Task: estimate the r2SCAN+U+rVV10 result for FrMnCl$_{3}$ (P6$_{3}$/mmc).
Answer: distance to the convex hull 0.0 meV atom⁻¹, ρ$_{calc}$ 4.46 g/cm3 and energy of formation including the spin-orbit interaction -1.955 eV atom⁻¹

Q: What does r2SCAN meta-GGA give for Pb$_{2}$PtNpO$_{6}$ (C2/m)?
A: The distance to the convex hull is 43 meV atom⁻¹, the atomisation energy per atom is 5.10 eV atom⁻¹, the ρ$_{calc}$ is 10.44 g/cm3 and the energy of formation including the spin-orbit interaction is -1.794 eV atom⁻¹.

Task: estimate the r2SCAN+rVV10 result for AgAsBr$_{4}$ (C2/c).
Answer: distance to the convex hull 24 meV atom⁻¹, atomisation energy per atom 2.47 eV atom⁻¹ and ρ$_{calc}$ 4.96 g/cm3

Task: estimate the r2SCAN+rVV10 result for CuIn$_{5}$Se$_{8}$ (P$\bar{4}$2m).
Answer: distance to the convex hull 1 meV atom⁻¹, atomisation energy per atom 3.42 eV atom⁻¹ and ρ$_{calc}$ 5.48 g/cm3

Q: What does r2SCAN+U give for Na$_{2}$MnNpCl$_{8}$ (P2/m)?
A: The distance to the convex hull is 37 meV atom⁻¹ and the ρ$_{calc}$ is 3.22 g/cm3.

Q: What does r2SCAN+U give for KNa$_{4}$FeO$_{4}$ (Pbca)?
A: The distance to the convex hull is 0.0 meV atom⁻¹ and the ρ$_{calc}$ is 2.84 g/cm3.

Task: estimate the r2SCAN+rVV10 result for RbAgNbBr6 (P-31c).
Answer: distance to the convex hull 80 meV atom⁻¹, atomisation energy per atom 3.26 eV atom⁻¹ and ρ$_{calc}$ 4.13 g/cm3

Task: estimate the r2SCAN+U result for CaVO$_{2}$ (R$\bar{3}$m).
Answer: distance to the convex hull 26 meV atom⁻¹ and ρ$_{calc}$ 4.40 g/cm3

Task: estimate the r2SCAN+rVV10 result for Cs2RuCl4F2 (I4/mmm).
Answer: distance to the convex hull 14 meV atom⁻¹, atomisation energy per atom 3.65 eV atom⁻¹ and ρ$_{calc}$ 3.72 g/cm3

Q: What does r2SCAN+rVV10 give for Ra$_{3}$SrSe$_{4}$ (Cmmm)?
A: The distance to the convex hull is 28 meV atom⁻¹, the atomisation energy per atom is 4.48 eV atom⁻¹, the ρ$_{calc}$ is 6.04 g/cm3 and the energy of formation including the spin-orbit interaction is -2.258 eV atom⁻¹.

Task: estimate the r2SCAN+rVV10 result for CsCdBr3 (P63/mmc).
Answer: distance to the convex hull 0.0 meV atom⁻¹, atomisation energy per atom 2.81 eV atom⁻¹ and ρ$_{calc}$ 4.79 g/cm3
Experimentally, it has a density of 4.77 g/cm³ (hexagonal).

Q: What does r2SCAN+rVV10 give for RbHg2Se2I (Cmcm)?
A: The distance to the convex hull is 78 meV atom⁻¹, the atomisation energy per atom is 2.19 eV atom⁻¹, the ρ$_{calc}$ is 5.70 g/cm3 and the energy of formation including the spin-orbit interaction is -0.661 eV atom⁻¹.

Task: estimate the r2SCAN+U result for BaNpO3 (Pnma).
Answer: distance to the convex hull 0.0 meV atom⁻¹ and ρ$_{calc}$ 8.20 g/cm3

Task: estimate the r2SCAN+rVV10 result for CH7N3O4S (P21/c).
Answer: distance to the convex hull 40 meV atom⁻¹, atomisation energy per atom 4.09 eV atom⁻¹ and ρ$_{calc}$ 1.88 g/cm3

Task: estimate the r2SCAN+rVV10 result for C$_{16}$H$_{12}$N$_{2}$S$_{3}$ (P$\bar{1}$).
Answer: distance to the convex hull 194 meV atom⁻¹, atomisation energy per atom 5.13 eV atom⁻¹ and ρ$_{calc}$ 1.54 g/cm3

Task: estimate the r2SCAN meta-GGA result for NaTl$_{3}$(SeO$_{3}$)$_{2}$ (P$\bar{3}$m1).
Answer: distance to the convex hull 18 meV atom⁻¹, atomisation energy per atom 3.51 eV atom⁻¹, ρ$_{calc}$ 6.56 g/cm3 and energy of formation including the spin-orbit interaction -1.016 eV atom⁻¹

Q: What does r2SCAN meta-GGA give for F6K2RbTl (P2_1/c)?
A: The distance to the convex hull is 16 meV atom⁻¹, the atomisation energy per atom is 3.63 eV atom⁻¹, the ρ$_{calc}$ is 4.15 g/cm3 and the energy of formation including the spin-orbit interaction is -2.634 eV atom⁻¹.

Q: What does r2SCAN meta-GGA give for SrCdTc2O8 (I-4)?
A: The distance to the convex hull is 39 meV atom⁻¹, the atomisation energy per atom is 5.03 eV atom⁻¹ and the ρ$_{calc}$ is 5.36 g/cm3.

Task: estimate the r2SCAN+rVV10 result for Rb$_{2}$PdBr$_{4}$ (P4/mmm).
Answer: distance to the convex hull 0.0 meV atom⁻¹, atomisation energy per atom 3.05 eV atom⁻¹ and ρ$_{calc}$ 3.94 g/cm3

Q: What does r2SCAN meta-GGA give for Rb(H$_{2}$SO$_{4}$)(HSO$_{4}$) (P2$_{1}$/c)?
A: The distance to the convex hull is 0.0 meV atom⁻¹, the atomisation energy per atom is 4.04 eV atom⁻¹ and the ρ$_{calc}$ is 2.58 g/cm3.

Task: estimate the r2SCAN meta-GGA result for LiBa$_{2}$Fe$_{2}$N$_{3}$ (C2/c).
Answer: distance to the convex hull 0.0 meV atom⁻¹, atomisation energy per atom 4.32 eV atom⁻¹ and ρ$_{calc}$ 5.27 g/cm3

Q: What does r2SCAN+rVV10 give for CdSeO$_{3}$·H$_{2}$O (Pnma)?
A: The distance to the convex hull is 11 meV atom⁻¹, the atomisation energy per atom is 3.63 eV atom⁻¹ and the ρ$_{calc}$ is 4.52 g/cm3.
In the lab, CdSeO3(H2O) (orthorhombic) shows a density of 4.355 g/cm³ (calculated from X-ray cell).

Q: What does r2SCAN+rVV10 give for Cl4Rb2S2U (C2/m)?
A: The distance to the convex hull is 114 meV atom⁻¹, the atomisation energy per atom is 3.98 eV atom⁻¹, the ρ$_{calc}$ is 3.95 g/cm3 and the energy of formation including the spin-orbit interaction is -1.876 eV atom⁻¹.

Task: estimate the r2SCAN meta-GGA result for SrCaSn (P4/nmm).
Answer: distance to the convex hull 55 meV atom⁻¹, atomisation energy per atom 3.13 eV atom⁻¹, ρ$_{calc}$ 3.78 g/cm3 and energy of formation including the spin-orbit interaction -0.754 eV atom⁻¹